Q: What does MACE-MPA-0 (machine-learned potential) give for Hf2Zr3Se10 (I4/mmm)?
A: The volume of the unit cell (30 atoms) is 709.7 Å³ and the volume per atom is 23.66 Å³.

Task: estimate the r²SCAN+D3(BJ) result for monoclinic As$_4$MgSe$_8$ (C2/m).
Answer: unit cell volume (Z = 2) 637.5 Å³

Q: What does MACE-MPA-0 (machine-learned potential) give for NbAu5 (Cmmm) (remark: doubtful: it relaxed to a cell whose proportions differ from the given one's by over 8%)?
A: The unit cell volume is 217.2 Å³, the number of atoms in the cell is 12 and the volume per atom is 18.10 Å³.

Task: estimate the rev-vdW-DF2 result for orthorhombic Mo$_2$NbS$_8$W (Pmm2).
Answer: unit cell volume (12 atoms) 217.3 Å³

Q: What does MACE-MPA-0+D3(BJ) (machine-learned potential) give for LaScCu2O4 (P-3m1)?
A: The unit cell volume is 123.7 Å³ and the number of atoms in the cell is 8.

Task: estimate the hybrid DFT (HSE06) result for SrAl2As2O7 (R32).
Answer: unit cell volume (hexagonal axes, 36 atoms) 556.6 Å³

Task: estimate the DFT-PBE result for Ca4YSbAs2 (I4/mcm).
Answer: conventional cell volume 890.9 Å³ and number of formula units Z 4

Task: estimate the DFT-PBE result for Zn2Cd3SSe2Te2 (Cm).
Answer: unit cell volume 572.3 Å³ and number of formula units Z 2

Q: What does TM give for orthorhombic AgPd$_3$ (Cmmm)?
A: The unit-cell volume (Z = 2) is 121.4 Å³.

Q: What does DFT-PBEsol give for tetragonal AtH$_2$LiNa$_2$ (I4/mmm)?
A: The unit cell volume is 218.0 Å³ and the number of atoms in the cell is 12.

Q: What does r²SCAN+U+rVV10 give for CsMg2Cl5 (P-62m)?
A: The unit cell volume (Z = 1) is 219.8 Å³.

Q: What does MS2 give for chalcopyrite copper gallium telluride?
A: The unit-cell volume (16 atoms) is 427.7 Å³.

Task: estimate the BEEF-vdW result for Hg2CdTe3 (P-3m1).
Answer: volume of the unit cell (Z = 1) 181.5 Å³

Q: What does SevenNet-l3i5 (machine-learned potential) give for Y2Pt3Pd3 (Pmmm)?
A: The volume of the unit cell is 141.2 Å³, the number of atoms in the cell is 8 and the volume per atom is 17.65 Å³.

Task: estimate the DFT (LDA) result for tetragonal aluminum antimonide (AlSb) (P4$_2$/mnm).
Answer: cell volume V (Z = 4) 238.9 Å³

Q: What does DFT (r2SCAN) give for tetragonal Co$_2$Ga$_3$Ni (P4/mmm)?
A: The unit-cell volume (6 atoms) is 70.05 Å³.